DFT results

## ZnGeN2 (P2_1/c), T = 300 K
DFT-r2SCAN results
lattice thermal conductivity along the a axis: 34 W/m·K
lattice contribution to the b-axis thermal conductivity: 39 W/m·K
LTC along the c-axis: 42 W/m·K

## Ga2In (R-3m)
DFT-PBEsol results
volume: 23 Å3/atom

## MgRbBO3 (P2_13), T = 600 K
DFT-r2SCAN results
ω at 50% κph accumulation: 44 cm⁻¹
ω at 90% κph accumulation: 161 cm⁻¹

## ZnHg2Te3 (I-4m2), (100) facet, slab thickness = 4.5 Å
r²SCAN+D3(BJ) results
specific surface energy: 0.3 J m⁻²

## Cu2Rb3F6 (I4/mmm)
r²SCAN+U results
DOS at EF: 0.17 per eV per atom

## TlLiCsI3 (Cmcm)
r²SCAN+rVV10 results
formation enthalpy: -1.3 eV atom⁻¹

## Co9Sc2Ca (R-3m)
DFT-r2SCAN results
average QTAIM atomic volume of Ca: 12.0 Å^3
average QTAIM atomic volume of Sc: 10.8 Å^3
average QTAIM atomic volume of Co: 14.6 Å^3

## Na2MnSnS4 (I-4)
DFT-PBEsol results
strong-absorption edge at α = 10 × 10⁴ cm⁻¹: 2.688 eV
reflectance R at λ = 589 nm: 20.38 %
index of refraction at 589 nm: 2.593
absorption index k at 589 nm: 0.343
index of refraction at 193 nm: 2.043
absorption index k at 193 nm: 1.539

## Hf2Sr3O7 (Pbcn)
DFT-HSE06 results
calculated minimum vertical gap between the valence and conduction bands: 5.88 eV

## IrSr2BaO5 (Immm)
DFT-r2SCAN results
rate of change of the band gap with pressure: -3.9 meV/GPa
calculated band gap volume deformation potential: 0.47 eV
calculated logarithmic volume derivative of the minimum direct bandgap: 0.44 eV
logarithmic derivative of the magnetic moment with respect to volume: 1.38
bulk modulus: 122 GPa

## HoNd2Tl3S6 (C2/m)
r²SCAN+rVV10 results
electron effective mass m*: 1.00 m0

## Ba6CuIn2N (C2/m)
DFT-r2SCAN results
Ba 5d PDOS at EF (states/eV/Ba atom): 0.43
Cu 3d PDOS at EF (states/eV/Cu atom): 0.024
In 5s PDOS at EF (states/eV/In atom): 0.018
In 5p PDOS at EF (states/eV/In atom): 1.32
N 2p PDOS at EF (states/eV/N atom): 0.071

## MgCa3Sr2 (Cmmm)
DFT-r2SCAN results
stiffness coefficient c11: 28.5 GPa
stiffness coefficient c12: 6.8 GPa
stiffness coefficient c13: 14.9 GPa
stiffness coefficient c22: 25.2 GPa
stiffness coefficient c23: 15.3 GPa
stiffness coefficient c33: 21.1 GPa

## SnAu2La2Si (P3m1)
DFT-r2SCAN results
optical reflectivity R at 450 nm: 44 %
optical reflectivity R at 550 nm: 43 %
optical reflectivity R at 633 nm: 49 %
optical reflectivity R at 650 nm: 50 %

## Ba3Bi2 (R-3c)
DFT-HSE06 results
calculated minimum vertical gap between the valence and conduction bands: 1.18 eV
calculated SOC-corrected band gap: 0.73 eV
calculated SOC-corrected minimum direct gap: 0.78 eV

## Rh2Mg3La2 (C2/m)
DFT-r2SCAN results
compression modulus: 62 GPa